Formula & Space group & Case & Method & Remark & Result \\
\hline
SrUP2S8 & P42/mbc, #135 & at 300 kelvin & r2SCAN+rVV10 & - & κ_L along a in a single 100 nm grain 0.78 W/m·K; b-axis κ_ph within one 100 nm crystallite 0.78 W/m·K; lattice thermal conductivity along the c axis within a single 100 nm grain 1.4 W/m·K \\
NaErO2 & C2/c & at 300 K & r²SCAN & - & κ_L along a in a single 100 nm grain 3.5 W/m·K; b-axis κ_ph within one 100 nm crystallite 3.4 W/m·K; lattice thermal conductivity along the c axis within a single 100 nm grain 4.4 W/m·K \\
SnP2Se3S3 & R3, #146 & at 300 kelvin & r2SCAN+rVV10 & - & κ_L along a in a single 100 nm grain 2.5 W/m·K; b-axis κ_ph within one 100 nm crystallite 2.5 W/m·K; lattice thermal conductivity along the c axis within a single 100 nm grain 0.72 W/m·K \\
Pd2CrO6 & P-1, #2 & at 600 kelvin & r2SCAN+rVV10 & - & κ_L along a in a single 100 nm grain 12 W/m·K; b-axis κ_ph within one 100 nm crystallite 4.1 W/m·K; lattice thermal conductivity along the c axis within a single 100 nm grain 5.7 W/m·K \\
ErCoO3 & Pnma & at 600 K & r2SCAN+U & - & κ_L along a in a single 100 nm grain 4.0 W/m·K; b-axis κ_ph within one 100 nm crystallite 3.8 W/m·K; lattice thermal conductivity along the c axis within a single 100 nm grain 3.5 W/m·K \\
Na2BaAl4Si4O16 & Iba2 & at 300 K & r²SCAN & - & κ_L along a in a single 100 nm grain 2.0 W/m·K; b-axis κ_ph within one 100 nm crystallite 2.3 W/m·K; lattice thermal conductivity along the c axis within a single 100 nm grain 2.5 W/m·K \\
MnPtAsO6 & C2/c, #15 & at 600 kelvin & r2SCAN+U & - & κ_L along a in a single 100 nm grain 5.7 W/m·K; b-axis κ_ph within one 100 nm crystallite 5.5 W/m·K; lattice thermal conductivity along the c axis within a single 100 nm grain 2.3 W/m·K \\
AuGaSe2 & Cc, #9 & at 300 kelvin & r2SCAN+rVV10 & - & κ_L along a in a single 100 nm grain 1.0 W/m·K; b-axis κ_ph within one 100 nm crystallite 0.58 W/m·K; lattice thermal conductivity along the c axis within a single 100 nm grain 0.72 W/m·K \\
Ba2Mn2Bi2O & P63/mmc, #194 & at 300 kelvin & r2SCAN+rVV10 & - & κ_L along a in a single 100 nm grain 2.5 W/m·K; b-axis κ_ph within one 100 nm crystallite 2.5 W/m·K; lattice thermal conductivity along the c axis within a single 100 nm grain 2.0 W/m·K \\
Ba2Sn3O8 & C2/m, #12 & at 300 kelvin & r²SCAN & - & κ_L along a in a single 100 nm grain 3.1 W/m·K; b-axis κ_ph within one 100 nm crystallite 4.0 W/m·K; lattice thermal conductivity along the c axis within a single 100 nm grain 4.7 W/m·K \\
CsEr6CI12 & R-3, #148 & at 600 kelvin & r2SCAN+rVV10 & - & κ_L along a in a single 100 nm grain 0.25 W/m·K; b-axis κ_ph within one 100 nm crystallite 0.25 W/m·K; lattice thermal conductivity along the c axis within a single 100 nm grain 0.31 W/m·K \\
boron oxide-II & - & at 600 kelvin & r²SCAN & - & κ_L along a in a single 100 nm grain 28 W/m·K; b-axis κ_ph within one 100 nm crystallite 22 W/m·K; lattice thermal conductivity along the c axis within a single 100 nm grain 26 W/m·K \\
Ag2CdSnTe3S & Cm & at 300 K & r2SCAN+rVV10 & - & κ_L along a in a single 100 nm grain 0.60 W/m·K; b-axis κ_ph within one 100 nm crystallite 0.54 W/m·K; lattice thermal conductivity along the c axis within a single 100 nm grain 0.48 W/m·K \\
gallium phosphide & P42/mnm, #136 & at 600 kelvin & r²SCAN & - & κ_L along a in a single 100 nm grain 7.7 W/m·K; b-axis κ_ph within one 100 nm crystallite 7.7 W/m·K; lattice thermal conductivity along the c axis within a single 100 nm grain 12 W/m·K \\
MnGeO & Imm2, #44 & at 300 kelvin & r²SCAN & metallic, and in good metals electrons carry most of the heat; the lattice part leaves out scattering by electrons, so may be too high & κ_L along a in a single 100 nm grain 2.0 W/m·K; b-axis κ_ph within one 100 nm crystallite 3.9 W/m·K; lattice thermal conductivity along the c axis within a single 100 nm grain 0.78 W/m·K \\
ordered GaSe0.5S0.5 & P-3m1, #164 & at 600 kelvin & r2SCAN+rVV10 & - & κ_L along a in a single 100 nm grain 7.8 W/m·K; b-axis κ_ph within one 100 nm crystallite 7.8 W/m·K; lattice thermal conductivity along the c axis within a single 100 nm grain 0.48 W/m·K \\
Ca2LaInSe4 & P2/m & at 600 K & r2SCAN+rVV10 & These force constants put the top of the spectrum at 230 cm⁻¹, where frozen waves give 243, so the fit is doubtful & κ_L along a in a single 100 nm grain 0.91 W/m·K; b-axis κ_ph within one 100 nm crystallite 0.98 W/m·K; lattice thermal conductivity along the c axis within a single 100 nm grain 0.79 W/m·K \\
Lu4Zr3O12 & P-1, #2 & at 600 kelvin & r²SCAN & - & κ_L along a in a single 100 nm grain 2.0 W/m·K; b-axis κ_ph within one 100 nm crystallite 2.4 W/m·K; lattice thermal conductivity along the c axis within a single 100 nm grain 2.0 W/m·K \\
yttrium borate & Cmcm, #63 & at 300 kelvin & r²SCAN & - & κ_L along a in a single 100 nm grain 3.9 W/m·K; b-axis κ_ph within one 100 nm crystallite 4.3 W/m·K; lattice thermal conductivity along the c axis within a single 100 nm grain 6.1 W/m·K \\
LiLa(CO3)2 & C2/c, #15 & at 300 kelvin & r²SCAN & - & b-axis κ_ph within one 100 nm crystallite 1.6 W/m·K \\